Computed values

Task: estimate the HSE06 + SOC result for the InGaP (In fraction 0.5)/InGaAs (In fraction 0.125) heterojunction, (001) orientation, at the in-plane lattice constant of GaAs.
Answer: electron barrier from the first layer into the second -0.324 eV, hole barrier from the first layer into the second -0.527 eV, calculated first layer's gap 1.940 eV and calculated second layer's gap 1.089 eV

Task: estimate the HSE06 + SOC result for the germanium/InGaP (In fraction 0.3125) heterojunction, (110) orientation, at the in-plane lattice constant of Ge (remark: this method failed a lab check: barrier for electrons).
Answer: electron barrier from the first layer into the second 0.244 eV

Task: estimate the HSE06 + SOC result for the AlGaN (Al fraction 0.875)/aluminum nitride heterojunction, (0001) orientation, at the in-plane lattice constant of Al$_{0.375}$Ga$_{0.625}$N.
Answer: electron barrier from the first layer into the second 0.258 eV, calculated first layer's gap 4.996 eV and calculated second layer's gap 5.286 eV

Task: estimate the HSE06 + SOC result for the magnesium selenide/cadmium selenide heterojunction, (001) orientation, at the in-plane lattice constant of GaSb.
Answer: electron barrier from the first layer into the second -1.272 eV, hole barrier from the first layer into the second -0.703 eV, calculated first layer's gap 3.363 eV and calculated second layer's gap 1.388 eV